1. CsTbZnSe3 [Cmcm], at 600 K: r²SCAN+rVV10 lattice thermal conductivity 0.74 W/(m K), isotopically pure lattice thermal conductivity 0.74 W/(m K), lattice thermal conductivity in 100 nm grains 0.65 W/(m K), lattice thermal diffusivity 0.53 mm²/s, isochoric heat capacity 1.38 MJ/(m³ K), heat capacity weighted anharmonic linewidth percent of frequency 4.6
2. Ba2RuIrGa6 [Fm-3m]: DFT (r2SCAN) plasma frequency 2.39 eV, rms Fermi velocity 3.85 ×10⁵ m/s, resistivity times mean free path 34.0 ×10⁻¹⁶ Ω m²
3. Tl2Sn(PO4)2 [P-3]: DFT (r2SCAN) mean Bader charge (Tl) 0.82 e, mean Bader charge (Sn) 2.75 e, mean Bader charge (P) 3.88 e, mean Bader charge (O) -1.52 e
4. Nb2Ni3RhAl6 [I4mm], at 20 GPa: r²SCAN+rVV10 calculated band gap 0.00 eV
5. CsNaV2O6 [C2/c]: DFT (r2SCAN) distance to the next valence band 0.00 eV
6. chromium aluminum carbide (0001)/Cu2CdSiTe4(110): r²SCAN+rVV10 shortest distance across 2.51 Å, interface dipole 0.07 eV
7. Sr4HfTi3O12 [Cmmm], free carriers (electrons): HSE06 + SOC highest power factor over relaxation time (with a coefficient of at least 100 microvolt per K, 600 K) 15 ×10¹⁰ W/(m K² s)
8. Tl3V2Br9 [P63/mmc]: r²SCAN+U+rVV10 electrons per atom (filled shells, Tl 6s) 2.0, band centre from the valence band top (filled shells, Tl 6s) -3.87 eV, electrons per atom (filled shells, Tl 6p) 0.8, electrons per atom (filled shells, V 3d) 3.5, band centre from the valence band top (filled shells, V 3d) -1.83 eV, electrons per atom (filled shells, Br 4p) 5.4
9. ScTiN2 [R-3m]: DFT (r2SCAN) mean Bader basin volume (Sc) 8.5 Å³, mean Bader basin volume (Ti) 7.8 Å³, mean Bader basin volume (N) 12.4 Å³
10. FePt12Al3 [P4/mmm]: DFT (r2SCAN) elastic constant (C11) 340 GPa, elastic constant (C12) 204 GPa, elastic constant (C13) 202 GPa, elastic constant (C33) 344 GPa, elastic constant (C44) 118 GPa, elastic constant (C66) 119 GPa
11. gadolinium diboride–zinc oxide (000-1) interface: r²SCAN with HSE06 band edges (remark: this method failed its lab check; 4f levels left out) hole barrier 2.41 eV
12. amorphous Ta58Ge25Zn9Al8 oxide: r²SCAN+rVV10 (remark: a learned potential made the glass) electronic dielectric constant 3.81, static dielectric constant 14.4
13. ScRh4CuGa2 [P4/mmm]: DFT (r2SCAN) electrons per atom (filled shells, Sc 3d) 1.8, band centre from the Fermi level (filled shells, Sc 3d) -2.74 eV, electrons per atom (filled shells, Rh 4d) 8.4, band centre from the Fermi level (filled shells, Rh 4d) -2.45 eV, electrons per atom (filled shells, Cu 3d) 9.7, band centre from the Fermi level (filled shells, Cu 3d) -2.42 eV
14. TiNi4In3 [I4/mmm]: SCAN (remark: doubtful: it includes the strain energy of another functional's geometry) formation energy -0.25 eV/atom
15. GeSi5C2 [Amm2], on the lattice of SnSi5C2: PET-OMAD-S (machine-learned potential) lowest optical phonon at the zone centre (negative if imaginary) 91.34 cm⁻¹
16. CuRhO2 [P63/mmc], temperature: 300, grain: 1000: Boltzmann equation in PET-MAD, on a structure that the potential relaxed and DFT didn't share of the lattice thermal conductivity that is tunnelling between modes at 300 K by the Boltzmann equation in a learned potential 0.00 %, share of the heat-carrying phonons' scattering that is by four-phonon collisions at 300 K by the Boltzmann equation in a learned potential 15.0 %, free path beyond which half of the heat is carried at 300 K by the Boltzmann equation in a learned potential 128.0 nm, lattice thermal conductivity along a at 300 K by the Boltzmann equation in a learned potential 66.99 W/(m K), lattice thermal conductivity along b at 300 K by the Boltzmann equation in a learned potential 66.99 W/(m K), lattice thermal conductivity along c at 300 K by the Boltzmann equation in a learned potential 54.97 W/(m K)
17. La4Ti3O12 [R-3], +1.2% biaxial strain in the (11-20) plane: DFT-PBEsol energy relative to the unstrained cell 3.066 meV/atom, mean in-plane stress, positive in tension 3.321 GPa
18. Ag4SnP10 [R3m]: DFT (r2SCAN) mean on site force constant (Ag) 71 N/m, mean on site force constant (Sn) 99 N/m, mean on site force constant (P) 206 N/m
19. Mg3TeO6 [R-3], Mg on Te's site, site 3a at 0 0 0, in the growth that favours it most: r²SCAN with HSE06 band edges formation energy with Fermi level at valence band top (charge -3) 15.47 eV, formation energy with Fermi level at valence band top (charge -4) 19.92 eV
20. Sc4InAl [P-6m2], +4.5% shear strain between [0001] and [1-100]: hybrid DFT (HSE06) density of states within about 0.2 eV of the Fermi level 0.965 states/eV per atom, energy relative to the unstrained cell 7.310 meV/atom, shear stress 2.311 GPa
21. perovskite CrPuO3: r²SCAN+U and HSE06 strongest infrared line 581 cm-1, strongest infrared line's intensity 615 km/mol, total infrared intensity 4770 km/mol, highest polar longitudinal frequency 720 cm-1
22. Ag2Ga3Al3 [C2/m]: DFT (r2SCAN) permittivity at 633 nm (ε1) -31, permittivity at 633 nm (ε2) 27
23. C2Cl3N [Cmc21], at 3 GPa: HSE06+D3 calculated band gap 5.74 eV
24. ZrRh3Si2 [C2/m]: DFT (r2SCAN) states at the Fermi level 0.48 per eV per atom